{"formula": "FeLiBr2I2", "sg": "C2, monoclinic", "case": "+1.5% equibiaxial strain in (001)", "xc": "HSE06", "longest distance from I to its first shell of neighbours [Å]": 2.822, "strain normal to the (001) plane [%]": -0.946}